PBEsol+DMFT predicts that a film with its surfaces parallel to the (0001) planes of Bi2Ti6N (about 14 Å thick (on the ordered crystal's own axes), with Sb for the outermost Bi) has a Sommerfeld coefficient of 43.434 mJ/(mol K²).
r²SCAN gives monoclinic PdSeS in C2/m an E_hull of 49 meV/atom, a cohesive energy per atom of 3.48 eV atom⁻¹, a DOS at E_F of 0.04 per eV per atom, a band-structure Sommerfeld coefficient γ_band of 0.30 mJ/(mol K²) and a ρ of 5.86 g/cm3.
r²SCAN gives orthorhombic GaEu3O6 in Cmc2_1 a vibrational entropy at 50 K of 17 J/(mol K), a vibrational entropy at 100 K of 61 J/(mol K), a vibrational entropy at 200 K of 152 J/(mol K), a vibrational entropy at 298 K of 227 J/(mol K), a vibrational entropy at 600 K of 383 J/(mol K) and a vibrational entropy at 1000 K of 506 J/(mol K).
r²SCAN predicts that cubic Sn4Cu3CaO12 in Im-3 has an isochoric heat capacity C_V at T = 50 K of 54 J/(mol K), an isochoric heat capacity C_V at T = 100 K of 162 J/(mol K), an isochoric heat capacity C_V at T = 200 K of 308 J/(mol K), an isochoric heat capacity C_V at T = 298 K of 384 J/(mol K), an isochoric heat capacity C_V at T = 600 K of 464 J/(mol K) and an isochoric heat capacity C_V at T = 1000 K of 486 J/(mol K).
PET-OMAD-S (machine-learned potential) gives tetragonal CdSiAs2 in P-4m2 a minimum optical phonon frequency ω_min at the Γ point (imaginary modes negative) of 59.97 1/cm, a linear CTE α_avg (300 K) of 3.597 ppm/°C, an overall Grueneisen parameter (T = 300 K) of 0.436, a heat capacity C_p at 300 K of 91.96 J/(mol K) and a third-law entropy at 298.15 K of 137.48 J/(mol K). In the lab, CdSiAs2 (I-42d) shows a standard entropy of 150.8 J/(mol K).
r²SCAN, quasi-harmonic to first order, at constant pressure, with the electrons' part, if any predicts that monoclinic W2ZrN4 in Cc has a C_P (r²SCAN, T = 300 K) of 121.8 J/(mol K).
r²SCAN+rVV10 predicts that Sr2MnScSe5 in Cmc21 has an E_hull of 58 meV/atom, a cohesive energy per atom of 4.57 eV atom⁻¹, a DOS at E_F of 0.22 per eV per atom, a band-structure Sommerfeld coefficient γ_band of 4.68 mJ/(mol K²) and a ρ of 4.86 g/cm3.
r²SCAN predicts that tetragonal PdFeNb2 in P4/mmm has an E_hull of 95 meV/atom, a cohesive energy per atom of 5.50 eV atom⁻¹, a DOS at E_F of 0.62 per eV per atom, a band-structure Sommerfeld coefficient γ_band of 5.80 mJ/(mol K²) and a ρ of 9.38 g/cm3.
r²SCAN predicts that tetragonal Bi2LaO4I in P4/mmm has a vibrational entropy at 50 K of 34.4 J/(mol K), a vibrational entropy at 100 K of 89.6 J/(mol K), a vibrational entropy at 200 K of 178.4 J/(mol K), a vibrational entropy at 298 K of 244.8 J/(mol K), a vibrational entropy at 600 K of 374.4 J/(mol K) and a vibrational entropy at 1000 K of 474.4 J/(mol K).
r²SCAN+rVV10 gives monoclinic PdSe2O5 in C2/c a vibrational entropy at 50 K of 17.6 J/(mol K), a vibrational entropy at 100 K of 51.2 J/(mol K), a vibrational entropy at 200 K of 116.0 J/(mol K), a vibrational entropy at 298 K of 170.4 J/(mol K), a vibrational entropy at 600 K of 288.8 J/(mol K) and a vibrational entropy at 1000 K of 385.6 J/(mol K).
r²SCAN gives orthorhombic Rh2GeAs in Pmn2_1 an E_hull of 0.0 meV/atom, a cohesive energy per atom of 5.00 eV atom⁻¹, a DOS at E_F of 0.16 per eV per atom, a band-structure Sommerfeld coefficient γ_band of 1.48 mJ/(mol K²) and a ρ of 9.57 g/cm3.
a learned potential, harmonic, on a structure that the potential relaxed and DFT didn't predicts that rhombohedral PbSrO3 in R-3 has a MLIP ratio of the top to the bottom of the first phonon gap (1 if gapless) of 1.09, a MLIP zero-point energy E_ZPE of 53.3 meV/atom and a vibrational entropy at 298 K by a learned potential of 123.0 J/(mol K).
r²SCAN predicts that monoclinic ordered CaGa1.5Al0.5 in Cm has an E_hull of 17 meV/atom, a cohesive energy per atom of 3.24 eV atom⁻¹, a DOS at E_F of 0.26 per eV per atom, a band-structure Sommerfeld coefficient γ_band of 1.86 mJ/(mol K²) and a ρ of 4.11 g/cm3.
r²SCAN gives orthorhombic Sn2Au5Ba in Immm an E_hull of 25 meV/atom, a cohesive energy per atom of 3.61 eV atom⁻¹, a DOS at E_F of 0.36 per eV per atom, a band-structure Sommerfeld coefficient γ_band of 6.80 mJ/(mol K²), a ρ of 11.99 g/cm3 and a formation enthalpy with spin-orbit coupling of -0.395 eV atom⁻¹.
r²SCAN+rVV10 predicts that rhombohedral InCe3K4Se8 in R-3m has an E_hull of 44 meV/atom, a cohesive energy per atom of 4.32 eV atom⁻¹, a DOS at E_F of 0.36 per eV per atom, a band-structure Sommerfeld coefficient γ_band of 13.6 mJ/(mol K²) and a ρ of 4.56 g/cm3.
r²SCAN predicts that orthorhombic IrRhHf2 in Cmcm has an E_hull of 0.0 meV/atom, a cohesive energy per atom of 7.35 eV atom⁻¹, a DOS at E_F of 0.33 per eV per atom, a band-structure Sommerfeld coefficient γ_band of 3.08 mJ/(mol K²), a ρ of 15.23 g/cm3 and a formation enthalpy with spin-orbit coupling of -1.029 eV atom⁻¹.
PBEsol+DMFT gives rhombohedral W3Ti2 in R-3m a Sommerfeld coefficient of 14.955 mJ/(mol K²).
r²SCAN predicts that hexagonal Cu6Ca2Sr in P6/mmm has an E_hull of 56 meV/atom, a cohesive energy per atom of 3.31 eV atom⁻¹, a DOS at E_F of 0.39 per eV per atom, a band-structure Sommerfeld coefficient γ_band of 8.19 mJ/(mol K²) and a ρ of 5.01 g/cm3.
GGA-PBEsol gives rock-salt SnSb in Fm-3m a linear CTE α_avg (300 K) of 16.70 ppm/°C, an overall Grueneisen parameter (T = 300 K) of 2.057, a heat capacity C_p at 300 K of 51.22 J/(mol K) and a third-law entropy at 298.15 K of 94.68 J/(mol K). In experiments on SnSb (phase not stated), the linear thermal expansion coefficient is 15.8 10⁻⁶/K (298 K).
PBEsol+DMFT predicts that IrNiPd4 in Amm2 has a Sommerfeld coefficient of 20.160 mJ/(mol K²).
r²SCAN predicts that YPd2Zn in P63/mmc has an E_hull of 0.0 meV/atom, a cohesive energy per atom of 4.27 eV atom⁻¹, a DOS at E_F of 0.43 per eV per atom, a band-structure Sommerfeld coefficient γ_band of 4.04 mJ/(mol K²) and a ρ of 8.24 g/cm3.
r²SCAN predicts that hexagonal Fe2Mn3Si3 in P6_3/mcm has a vibrational entropy at 50 K of 7.2 J/(mol K), a vibrational entropy at 100 K of 40.8 J/(mol K), a vibrational entropy at 200 K of 122.4 J/(mol K), a vibrational entropy at 298 K of 188.0 J/(mol K), a vibrational entropy at 600 K of 316.8 J/(mol K) and a vibrational entropy at 1000 K of 416.8 J/(mol K).
r²SCAN predicts that tetragonal YBa3B24 in P4/mmm has an E_hull of 0.0 meV/atom, a cohesive energy per atom of 6.17 eV atom⁻¹, a DOS at E_F of 0.05 per eV per atom, a band-structure Sommerfeld coefficient γ_band of 3.1 mJ/(mol K²) and a ρ of 4.20 g/cm3.
r²SCAN predicts that orthorhombic TaAlO4 in Pbcn has a vibrational entropy at 50 K of 3.6 J/(mol K), a vibrational entropy at 100 K of 15.6 J/(mol K), a vibrational entropy at 200 K of 51.0 J/(mol K), a vibrational entropy at 298 K of 87.0 J/(mol K), a vibrational entropy at 600 K of 172.2 J/(mol K) and a vibrational entropy at 1000 K of 243.6 J/(mol K).
r²SCAN predicts that orthorhombic AuTiZrN in Cmcm has an E_hull of 0.0 meV/atom, a cohesive energy per atom of 5.98 eV atom⁻¹, a DOS at E_F of 0.31 per eV per atom, a band-structure Sommerfeld coefficient γ_band of 2.96 mJ/(mol K²), a ρ of 9.94 g/cm3 and a formation enthalpy with spin-orbit coupling of -1.357 eV atom⁻¹.
r²SCAN+rVV10 predicts that monoclinic HgAgRbBr5 in C2/c has an E_hull of 67 meV/atom, a cohesive energy per atom of 2.31 eV atom⁻¹, a DOS at E_F of 0.24 per eV per atom, a band-structure Sommerfeld coefficient γ_band of 4.56 mJ/(mol K²), a ρ of 4.99 g/cm3 and a formation enthalpy with spin-orbit coupling of -0.789 eV atom⁻¹.
PBEsol+DMFT predicts that tetragonal In6NiCo in P4/mmm has a Sommerfeld coefficient of 15.616 mJ/(mol K²).
r²SCAN predicts that tetragonal Al3RhSr in P4/nmm has an E_hull of 70 meV/atom, a cohesive energy per atom of 4.19 eV atom⁻¹, a DOS at E_F of 0.43 per eV per atom, a band-structure Sommerfeld coefficient γ_band of 5.10 mJ/(mol K²) and a ρ of 4.35 g/cm3.
r²SCAN+rVV10 gives Y2SeBr2 in R-3m an E_hull of 0.0 meV/atom, a cohesive energy per atom of 4.86 eV atom⁻¹, a DOS at E_F of 0.38 per eV per atom, a band-structure Sommerfeld coefficient γ_band of 4.45 mJ/(mol K²) and a ρ of 5.04 g/cm3.
r²SCAN+rVV10 predicts that tetragonal MnSrP in P4/nmm has an E_hull of 80 meV/atom, a cohesive energy per atom of 3.88 eV atom⁻¹, a DOS at E_F of 0.30 per eV per atom, a band-structure Sommerfeld coefficient γ_band of 2.10 mJ/(mol K²) and a ρ of 3.95 g/cm3.
r²SCAN predicts that PdSb with Pt substituted for 1 of the 10 Pd atoms and In for 4 of the 10 Sb atoms has a relative volume of formation of -8.70 %, a formation enthalpy of -0.5047 eV/atom and an energy relative to competing phases of 0.0103 eV/atom.
PBEsol+DMFT predicts that tetragonal PtNi(001) in I4_1/amd (3.8 Å film) has a Sommerfeld coefficient of 25.96 mJ/(mol K²).